Computed values

* CoNi2Cu (P4/mmm): r2SCAN meta-GGA Co-3d N(E_F) per eV per Co atom 1.03, Ni-3d N(E_F) per eV per Ni atom 0.68, Cu-3d N(E_F) per eV per Cu atom 0.17
* Nd2Co3Ge5 (Ibam): r2SCAN meta-GGA Nd-5d N(E_F) per eV per Nd atom 0.51, Co-3d N(E_F) per eV per Co atom 0.82, Ge-4s N(E_F) per eV per Ge atom 0.027, Ge-4p N(E_F) per eV per Ge atom 0.25
* Ag14GaSn (Amm2): r2SCAN meta-GGA Ag-4d N(E_F) per eV per Ag atom 0.038, Ga-4s N(E_F) per eV per Ga atom 0.14, Ga-4p N(E_F) per eV per Ga atom 0.43, Sn-5s N(E_F) per eV per Sn atom 0.11, Sn-5p N(E_F) per eV per Sn atom 0.43
* FeNiZn2 (P4/mmm): r2SCAN meta-GGA Fe-3d N(E_F) per eV per Fe atom 0.65, Ni-3d N(E_F) per eV per Ni atom 0.46, Zn-3d N(E_F) per eV per Zn atom 0.012
* Ca4Ag2O (I4/mmm): r2SCAN meta-GGA Ca-3d N(E_F) per eV per Ca atom 0.27, Ag-4d N(E_F) per eV per Ag atom 0.014, O-2p N(E_F) per eV per O atom 0.031
* PdSbF6 (Fm-3m): r2SCAN meta-GGA Pd-4d N(E_F) per eV per Pd atom 0.75, Sb-5s N(E_F) per eV per Sb atom 0.10, Sb-5p N(E_F) per eV per Sb atom 0.014, F-2p N(E_F) per eV per F atom 0.021
* BiSn5Se7 (Cmcm): r²SCAN+rVV10 Bi-6s N(E_F) per eV per Bi atom 0.009, Bi-6p N(E_F) per eV per Bi atom 0.22, Sn-5s N(E_F) per eV per Sn atom 0.25, Sn-5p N(E_F) per eV per Sn atom 0.11, Se-4p N(E_F) per eV per Se atom 0.36
* Ti4BiN (Cmcm): r2SCAN meta-GGA Ti-3d N(E_F) per eV per Ti atom 0.51, Bi-6s N(E_F) per eV per Bi atom 0.011, Bi-6p N(E_F) per eV per Bi atom 0.097, N-2p N(E_F) per eV per N atom 0.037
* Ca4Pd3 (R-3m): r2SCAN meta-GGA Ca-3d N(E_F) per eV per Ca atom 0.38, Pd-4d N(E_F) per eV per Pd atom 0.087
* TiV3C (Pnma): r2SCAN meta-GGA Ti-3d N(E_F) per eV per Ti atom 0.82, V-3d N(E_F) per eV per V atom 0.72, C-2p N(E_F) per eV per C atom 0.075
* RbSn4S8 (C2/m): r²SCAN+rVV10 Sn-5s N(E_F) per eV per Sn atom 0.29, Sn-5p N(E_F) per eV per Sn atom 0.017, S-3p N(E_F) per eV per S atom 0.20
* Pd3CuGa2 (Ibam): r2SCAN meta-GGA Pd-4d N(E_F) per eV per Pd atom 0.17, Cu-3d N(E_F) per eV per Cu atom 0.095, Ga-4s N(E_F) per eV per Ga atom 0.097, Ga-4p N(E_F) per eV per Ga atom 0.31
* Sr2LaInN (P4/mmm): r²SCAN+rVV10 Sr-4d N(E_F) per eV per Sr atom 0.27, La-5d N(E_F) per eV per La atom 0.21, La-4f N(E_F) per eV per La atom 0.025, In-5s N(E_F) per eV per In atom 0.015, In-5p N(E_F) per eV per In atom 0.79, N-2p N(E_F) per eV per N atom 0.028
* cadmium(II) selenide (CdSe) (Fm-3m): r2SCAN meta-GGA Cd-4d N(E_F) per eV per Cd atom 0.004, Se-4p N(E_F) per eV per Se atom 0.069
* Cr5Mn (C2/m): r2SCAN meta-GGA Cr-3d N(E_F) per eV per Cr atom 0.46, Mn-3d N(E_F) per eV per Mn atom 0.51
* CrSnSe3 (P21/m): r²SCAN+rVV10 Cr-3d N(E_F) per eV per Cr atom 0.12, Sn-5s N(E_F) per eV per Sn atom 0.17, Sn-5p N(E_F) per eV per Sn atom 0.071, Se-4p N(E_F) per eV per Se atom 0.15
* WNi14Zn (P4/mmm): r2SCAN meta-GGA W-5d N(E_F) per eV per W atom 0.60, Ni-3d N(E_F) per eV per Ni atom 0.94, Zn-3d N(E_F) per eV per Zn atom 0.007
* DyZnGa (P6_3/mmc): r2SCAN meta-GGA Dy-5d N(E_F) per eV per Dy atom 0.81, Zn-3d N(E_F) per eV per Zn atom 0.017, Ga-4s N(E_F) per eV per Ga atom 0.006, Ga-4p N(E_F) per eV per Ga atom 0.23
* DyNiAl2 (Cmcm): r2SCAN meta-GGA Dy-5d N(E_F) per eV per Dy atom 0.62, Ni-3d N(E_F) per eV per Ni atom 0.25, Al-3p N(E_F) per eV per Al atom 0.27
* hexagonal Laves phase TiFe2: r2SCAN meta-GGA Ti-3d N(E_F) per eV per Ti atom 0.49, Fe-3d N(E_F) per eV per Fe atom 0.38
* MoPd12In3 (P4/mmm): r2SCAN meta-GGA Mo-4d N(E_F) per eV per Mo atom 1.48, Pd-4d N(E_F) per eV per Pd atom 0.34, In-5s N(E_F) per eV per In atom 0.12, In-5p N(E_F) per eV per In atom 0.18
* Y4SnSe2S (Imma): r²SCAN+rVV10 Y-4d N(E_F) per eV per Y atom 0.50, Sn-5s N(E_F) per eV per Sn atom 0.002, Sn-5p N(E_F) per eV per Sn atom 0.15, Se-4p N(E_F) per eV per Se atom 0.067, S-3p N(E_F) per eV per S atom 0.047
* Sr6Au2S (Pnnm): r2SCAN meta-GGA Sr-4d N(E_F) per eV per Sr atom 0.51, Au-5d N(E_F) per eV per Au atom 0.016, S-3p N(E_F) per eV per S atom 0.057
* TaRuIrGa (I-4m2): r2SCAN meta-GGA Ta-5d N(E_F) per eV per Ta atom 0.23, Ru-4d N(E_F) per eV per Ru atom 0.33, Ir-5d N(E_F) per eV per Ir atom 0.23, Ga-4s N(E_F) per eV per Ga atom 0.020, Ga-4p N(E_F) per eV per Ga atom 0.11
* YbPuGe2O7 (C2): r²SCAN+U Yb-5d N(E_F) per eV per Yb atom 0.010, Yb-4f N(E_F) per eV per Yb atom 3.72, Pu-6d N(E_F) per eV per Pu atom 0.025, Pu-5f N(E_F) per eV per Pu atom 3.73, Ge-4s N(E_F) per eV per Ge atom 0.006, Ge-4p N(E_F) per eV per Ge atom 0.006
* Mg3Zr5 (Pmm2): r2SCAN meta-GGA Zr-4d N(E_F) per eV per Zr atom 0.98
* Sr3Ca12Y (P4/mmm): r2SCAN meta-GGA Sr-4d N(E_F) per eV per Sr atom 1.10, Ca-3d N(E_F) per eV per Ca atom 0.64, Y-4d N(E_F) per eV per Y atom 1.38
* SnAsTe3 (R3m): r²SCAN+rVV10 Sn-5s N(E_F) per eV per Sn atom 0.39, Sn-5p N(E_F) per eV per Sn atom 0.10, As-4s N(E_F) per eV per As atom 0.060, As-4p N(E_F) per eV per As atom 0.13, Te-5s N(E_F) per eV per Te atom 0.008, Te-5p N(E_F) per eV per Te atom 0.52
* Zn2InGa2 (P4/mbm): r2SCAN meta-GGA Zn-3d N(E_F) per eV per Zn atom 0.012, In-5s N(E_F) per eV per In atom 0.15, In-5p N(E_F) per eV per In atom 0.33, Ga-4s N(E_F) per eV per Ga atom 0.12, Ga-4p N(E_F) per eV per Ga atom 0.41
* YCo4Ga8 (I4/mmm): r2SCAN meta-GGA Y-4d N(E_F) per eV per Y atom 0.44, Co-3d N(E_F) per eV per Co atom 0.91, Ga-4s N(E_F) per eV per Ga atom 0.033, Ga-4p N(E_F) per eV per Ga atom 0.17
* Y6Ni2In (Immm): r2SCAN meta-GGA Y-4d N(E_F) per eV per Y atom 0.87, Ni-3d N(E_F) per eV per Ni atom 0.34, In-5s N(E_F) per eV per In atom 0.028, In-5p N(E_F) per eV per In atom 0.27
* Hf2ZrPd2Cu2As4 (Pm): r2SCAN meta-GGA Hf-5d N(E_F) per eV per Hf atom 0.71, Zr-4d N(E_F) per eV per Zr atom 0.93, Pd-4d N(E_F) per eV per Pd atom 0.24, Cu-3d N(E_F) per eV per Cu atom 0.095, As-4s N(E_F) per eV per As atom 0.016, As-4p N(E_F) per eV per As atom 0.15